Simulation summary

Within PET-MAD-S 1.6 (machine-learned potential), ordered Cd0.5Zn0.5S (Pna21, no. 33) is found to have a volume of the conventional unit cell of 356.2 Å³, a number of atoms in the cell of 16 and a volume per atom of 22.26 Å³.
Within PET-MAD-S 1.6 (machine-learned potential), Y2Au2ZnHg2 intermetallic (P1, no. 1) is found to have a volume of the conventional unit cell (Z = 1) of 151.6 Å³.
the lanthanum silver nitride La4AgN (Pmmn, no. 59) was studied in DFT-r2SCAN, where its volume of the conventional unit cell (12 atoms) equals 375.1 Å³.
the zirconium telluride Zr2Te3 (C2/m, no. 12) was studied in r²SCAN+rVV10, where its volume of the conventional unit cell equals 562.6 Å³ and its number of formula units Z equals 4.
TlGaBi2 (P4/mmm) was studied in DFT-PBE, where its volume of the conventional unit cell equals 116.4 Å³ and its number of atoms in the cell equals 4.
hexagonal GeSb4Te7 (P-3m1) was studied in rev-vdW-DF2, where its volume of the conventional unit cell equals 379.5 Å³ and its number of formula units Z equals 1.
BeHgGe2As4 (Aem2, no. 39) was studied in DFT-PBEsol, where its volume of the conventional unit cell (32 atoms) equals 716.8 Å³.
hexagonal diamond silicon (P63/mmc, no. 194) was studied in Tersoff (force field), where its volume of the conventional unit cell (4 atoms) equals 80.14 Å³.
Ca2LaCu (Pnma) was studied in DFT-PBE, where its volume of the conventional unit cell (16 atoms) equals 515.4 Å³.
Within AM05, IrPb intermetallic (P63/mmc, no. 194) is found to have a volume of the conventional unit cell of 82.67 Å³ and a number of formula units Z of 2.
Within r²SCAN+rVV10, the potassium cadmium telluride K6CdTe4 (P63mc, no. 186) is found to have a volume of the conventional unit cell of 865.3 Å³, a number of atoms in the cell of 22 and a volume per atom of 39.33 Å³.
ordered Mg0.5Cd0.5O (Cm, no. 8) was studied in DFT-PBE, where its volume of the conventional unit cell equals 231.0 Å³, its number of atoms in the cell equals 16 and its volume per atom equals 14.44 Å³.